Computed values

| formula | space group | case | functional | Seebeck coefficient at 300 K and a carrier concentration of 1e+18 cm⁻³ [uV/K] | Seebeck coefficient at 300 K and a carrier concentration of 1e+19 cm⁻³ [uV/K] | Seebeck coefficient at 300 K and a carrier concentration of 1e+20 cm⁻³ [uV/K] | Seebeck coefficient at 300 K and a carrier concentration of 1e+21 cm⁻³ [uV/K] |
|---|---|---|---|---|---|---|---|
| C₅H₆BiCl₄N | Cc, No. 9 | holes | HSE06 + spin-orbit coupling | 583 | 386 | 199 | 73 |